Computed values

- BaCrN3 in P2_1/m: r2SCAN spontaneous magnetization 0.16 T, spin polarization of the density of states at the Fermi level 100 %
- AcNiF6 in C2/m: r2SCAN+U spontaneous magnetization 0.12 T
- K2Cu3ZnF12 in R-3m: r2SCAN spontaneous magnetization 0.069 T, spin polarization of the density of states at the Fermi level 50 %
- La4Sn2As in I-42d: r2SCAN spontaneous magnetization 0.036 T, spin polarization of the density of states at the Fermi level 28 %
- hexagonal Sc3In in P63/mmc: r2SCAN spontaneous magnetization 0.24 T, spin polarization of the density of states at the Fermi level 80 %; vs experimental value: saturation moment per atom = 0.05 μB
- KLiVF6 in C2: r2SCAN+U spontaneous magnetization 0.089 T
- Cs3UI2Cl6 in C2/m: r2SCAN+U spontaneous magnetization 0.022 T
- La2GdB10O19 in C2: r2SCAN spontaneous magnetization 0.28 T
- TiFeIr4Zn2 in P4/mmm: r2SCAN spontaneous magnetization 0.45 T, spin polarization of the density of states at the Fermi level 48 %
- CaAg2CrF8 in P2/m: r2SCAN+U spontaneous magnetization 0.14 T
- NiCo5Te8 in F-43m: r2SCAN spontaneous magnetization 0.048 T, spin polarization of the density of states at the Fermi level 1 %
- Hf4Fe3Ni in Pmmm: r2SCAN spontaneous magnetization 0.17 T, spin polarization of the density of states at the Fermi level 40 %